| Compound | Space group | Functional | Remark | Result |
|---|---|---|---|---|
| ilmenite-type sodium niobate | - | DFT-PBEsol | - | cell volume (hexagonal axes, Z = 6) 384.3 Å³; volume per atom 12.81 Å³ |
| LaBiO2Cl2 | P4mm | r²SCANh | - | cell volume (6 atoms) 114.8 Å³; volume per atom 19.14 Å³ |
| Au$_{5}$SnSi | P4/mmm, tetragonal | DFT-r2SCAN | - | cell volume (Z = 1) 129.6 Å³; volume per atom 18.52 Å³ |
| Mn2In3 | P4/m | DFT-PBEsol | not the ground state | cell volume 178.8 Å³; number of atoms in the cell 10 |
| Pb$_{3}$HfTi$_{2}$O$_{9}$ | Pm, monoclinic | DFT-PBEsol | - | cell volume (Z = 1) 196.2 Å³; volume per atom 13.08 Å³ |
| HfAl$_{5}$ | Cmmm, orthorhombic | PET-MAD-S 1.6 (machine-learned potential) | - | cell volume (Z = 2) 200.1 Å³; volume per atom 16.68 Å³ |
| HfZr$_{3}$Ta$_{2}$W$_{2}$Si$_{4}$ | Pm, monoclinic | MACE-MPA-0 (machine-learned potential) | - | cell volume 207.1 Å³; number of formula units Z 1 |
| MgCd$_{2}$TeO$_{6}$ | Fm$\bar{3}$m, cubic | DFT-r2SCAN | - | cell volume (Z = 4) 466.7 Å³; volume per atom 11.67 Å³ |
| InGaPAs | Pmm2 | PBE+D3(BJ) | - | cell volume 98.11 Å³; number of formula units Z 1 |
| Pd4Au4Sb | I4/mmm | DFT-PBEsol | - | cell volume (Z = 2) 292.5 Å³; volume per atom 16.25 Å³ |
| Ge$_{2}$SSe$_{2}$Te | P3m1, trigonal | BEEF-vdW | - | cell volume 151.8 Å³; number of formula units Z 1 |
| TiHfCN | Pmm2, orthorhombic | DFT-r2SCAN | - | cell volume (4 atoms) 45.49 Å³; volume per atom 11.37 Å³ |
| Ge$_{3}$Si | P$\bar{4}$m2, tetragonal | TPSS | - | cell volume (4 atoms) 90.96 Å³ |
| Ni$_{2}$SeS | P$\bar{6}$m2, hexagonal | SevenNet-l3i5 (machine-learned potential) | - | cell volume (4 atoms) 57.40 Å³ |
| HgSbO2I | P21/m | HSE06+D3 | - | cell volume 239.9 Å³; number of formula units Z 2; volume per atom 23.99 Å³ |
| BeHgS$_{2}$ | Pna2$_{1}$, orthorhombic | DFT-PBEsol | - | cell volume (16 atoms) 300.7 Å³ |
| HfNb$_{5}$N$_{6}$ | P$\bar{6}$m2, hexagonal | DFT-r2SCAN | - | cell volume 132.0 Å³; number of atoms in the cell 12 |
| Zr$_{2}$Ti$_{2}$CN$_{3}$ | R$\bar{3}$m, rhombohedral | DFT-PBEsol | - | cell volume (hexagonal axes) 257.9 Å³; number of atoms in the cell 24 |
| ZnHg4Se5 | I-4 | HISS+SOC | - | cell volume 544.0 Å³; number of formula units Z 2 |
| WRu$_{4}$ | I4/m, tetragonal | DFT (LDA) | - | cell volume 135.9 Å³; number of atoms in the cell 10; volume per atom 13.59 Å³ |
| CsK2GaBi2 | Ibam | r²SCAN+rVV10 | - | cell volume 1008 Å³; number of formula units Z 4; volume per atom 42.01 Å³ |
| AgAu$_{2}$In | F222, orthorhombic | DFT-PBEsol | - | cell volume 285.0 Å³; number of atoms in the cell 16 |
| Ca2ZnSO6 | R-3 | DFT-PBEsol | - | cell volume (hexagonal axes, 30 atoms) 301.9 Å³ |
| Rb$_{2}$NiBr$_{5}$ | I4mm, tetragonal | DFT-HSE06 | - | cell volume 573.2 Å³; number of atoms in the cell 16 |
| BaCaZnBi$_{2}$ | Cmc2$_{1}$, orthorhombic | PET-OMat-S (machine-learned potential) | - | cell volume 681.3 Å³; number of formula units Z 4 |
| CaCoSn$_{3}$ | Pm$\bar{3}$m, cubic | DFT-r2SCAN | - | cell volume 124.5 Å³; number of atoms in the cell 5 |
| LuEuGa2 | Pbcm | PBE+U | - | cell volume (Z = 4) 382.2 Å³ |
| Ti$_{2}$Pt$_{2}$GeSi | R3m, rhombohedral | DFT-r2SCAN | - | cell volume (hexagonal axes, 18 atoms) 309.6 Å³ |
| La$_{6}$N$_{5}$ | C2/m, monoclinic | DFT-r2SCAN | - | cell volume 447.5 Å³; number of formula units Z 2; volume per atom 20.34 Å³ |
| Ba$_{3}$CaAl$_{8}$O$_{16}$ | P$\bar{3}$1m, trigonal | DFT-r2SCAN | - | cell volume 380.8 Å³; number of formula units Z 1 |
| InVO2S2 | Cmmm | DFT-PBE | - | cell volume 187.6 Å³; number of formula units Z 2 |
| Ca$_{2}$Ga$_{2}$O$_{5}$ | Ima2, orthorhombic | DFT-PBEsol | - | cell volume (Z = 4) 432.8 Å³ |